Simulation summary

| compound | symmetry | method | result |
|---|---|---|---|
| Ag2La5Sn | #140 | r²SCAN | principal component of the electric field gradient at the silver site -5.51 ×10²¹ V/m²; η of the EFG at Ag 0.49; principal component of the electric field gradient at the tin site -6.96 ×10²¹ V/m²; η of the EFG at Sn 0.00 |
| Li4Ca2MgSi2N6 | C2/m | r²SCAN | specific isochoric heat capacity cv at T = 298 K 0.943 J g⁻¹ K⁻¹ |
| C14H8Cl4N2OS | #2 | r²SCAN+rVV10 | average volume per atom 12.5 Å3/atom |
| B2Cs2O6Pa | #166 | r²SCAN shifted to the HSE06 gap | n⊥c (λ = 589 nm) 1.77; real part of the refractive index for E ∥ c at 589 nm 1.70 |